First-principles data

Task: estimate the DFT (r2SCAN) result for B_i in Ba2Ru7O18 (space group P-1).
Answer: excess volume of the cell with one added B atom over the pristine cell 7.3 Å^3 and change in total magnetic moment of the cell on adding one B atom 0.76 μB